Computed values

r2SCAN run on SrScRuO6 (P312), at 300 K finished: percentage ratio of third-order to harmonic forces under classical thermal sampling = 18, Γ_4ph as a percentage of Γ_total for heat-carrying phonons = 10, percent of lattice heat conduction due to interband phonon tunneling = 12
r2SCAN+rVV10 run on BaPtTe (P6_3/mmc, No. 194), temperature: 300 K finished: percentage ratio of third-order to harmonic forces under classical thermal sampling = 25, Γ_4ph as a percentage of Γ_total for heat-carrying phonons = 10, percent of lattice heat conduction due to interband phonon tunneling = 3
r2SCAN run on CuPS3 (P42/mnm), at 300 K finished: percentage ratio of third-order to harmonic forces under classical thermal sampling = 19, Γ_4ph as a percentage of Γ_total for heat-carrying phonons = 15, percent of lattice heat conduction due to interband phonon tunneling = 4
r2SCAN run on O4Se3Sm4 (Amm2, No. 38), temperature: 600 K finished: percentage ratio of third-order to harmonic forces under classical thermal sampling = 23, Γ_4ph as a percentage of Γ_total for heat-carrying phonons = 10, percent of lattice heat conduction due to interband phonon tunneling = 11